Calculated properties

## δ-molybdenum mononitride (P6_3mc, hexagonal)
r2SCAN+D4 results
spin moment of Mo: 0.00 μB

## tetragonal dimolybdenum nitride
LAK results
spin moment of Mo: 0.00 μB